Computed values

crystal & space group & functional & normalized volume derivative of the magnetic moment, (V/M)(dM/dV) & inverse volume compressibility [GPa] \\
\hline
orthorhombic Ga₂Fe₅B₂ & Cmce & r2SCAN & 0.89 & 168 \\
monoclinic IrCo₅ & C2/m & r2SCAN & 0.45 & 217 \\
cubic Fe₂Y₂O₇ & Fd3̄m & r2SCAN+U & 0.29 & 188 \\
tetragonal Sc₂La₂Si₂O & I4/mmm & r2SCAN & 1.04 & 81.0 \\
orthorhombic Ga₄Co₃Zr₂ & Fmmm & r2SCAN & 7.13 & 128 \\
tetragonal Pt₄Co & I4/mmm & r2SCAN & 0.61 & 252 \\
tetragonal Zn₅AgTi₄ & P4/mmm & r2SCAN & 0.92 & 113 \\
La2VIr3Ge4 & P-4m2 & r2SCAN & 0.82 & 141 \\